According to r2SCAN, from the Fermi surface, Zr5Te4 (space group I4/m) has a ⟨ħω_p⟩ of 2.46 eV.